Computed values

NaPrSnSe3 in P3m1, No. 156; r²SCAN+rVV10 (remark: 4f moments left out); net magnetic moment: 0.00 μB per formula unit
SrIr2Ga3 in P6/mmm, No. 191; r²SCAN; net magnetic moment: 0.00 μB per formula unit
PdAs in P63/mmc, No. 194; r²SCAN+rVV10; net magnetic moment: 0.00 μB per formula unit
TiFe2Cd in P4/mmm, No. 123; MS1 (remark: doubtful; another spin order may be lower); net magnetic moment: 3.16 μB per formula unit
Zn2SeS in I-42d, No. 122; r²SCAN; net magnetic moment: 0.00 μB per formula unit
NdMnGeH in P4/nmm, No. 129; r²SCAN (remark: 4f moments left out); net magnetic moment: 0.00 μB per formula unit
CuCl3 in C2/m; rVV10; net magnetic moment: 0.00 μB per formula unit
RhSnS in P21/c; r²SCAN; net magnetic moment: 0.00 μB per formula unit
RbK2AmV2O8 in P-3m1, No. 164; r²SCAN; net magnetic moment: 6.00 μB per formula unit
InSiHS in P-3m1, No. 164; r²SCAN+rVV10; net magnetic moment: 0.00 μB per formula unit
Tl3BaCl5 in I4/mmm, No. 139; r²SCAN; net magnetic moment: 0.00 μB per formula unit
KCaFeRu3P4 in Pmm2, No. 25; r²SCAN; net magnetic moment: 0.00 μB per formula unit
Sr8Pa3IrF44 in P1, No. 1; HSEsol; net magnetic moment: 0.00 μB per formula unit
La2FePt3Ge4 in P-4m2, No. 115; r²SCAN; net magnetic moment: 0.00 μB per formula unit
Bi2Te2S in P63mc, No. 186; rev-vdW-DF2; net magnetic moment: 0.00 μB per formula unit
V12Al3C8 in P63/mcm; r²SCAN; net magnetic moment: 0.00 μB per formula unit
CrTi15N8 in Imm2, No. 44; r²SCAN; net magnetic moment: 0.00 μB per formula unit
La2ScNiPt2C4 in Cmcm, No. 63; r²SCAN; net magnetic moment: 0.00 μB per formula unit
AlNbO3 in P-1, No. 2; r²SCAN; net magnetic moment: 0.00 μB per formula unit
BaSrCu2S3 in P212121, No. 19; HSE; net magnetic moment: 0.00 μB per formula unit
Rb3VTeSe3 in Pnma, No. 62; r²SCAN+rVV10; net magnetic moment: 0.00 μB per formula unit
CuAlTeS in I212121, No. 24; r²SCAN; net magnetic moment: 0.00 μB per formula unit
MgP2 in P21/c, No. 14; r²SCAN; net magnetic moment: 0.00 μB per formula unit
NaRuF6 in P312, No. 149; HLE17 (remark: another spin order may be lower); net magnetic moment: 3.00 μB per formula unit